DFT results

[r2SCAN] RhPd4Zn5 (P4/mmm): volume of the conventional unit cell (Z = 1) = 137.7 Å³
[PET-MAD-S 1.6 (machine-learned potential)] rubidium lithium mercury telluride RbLiHgTe₂ (I4̄m2, tetragonal): volume of the conventional unit cell = 325.4 Å³, number of formula units Z = 2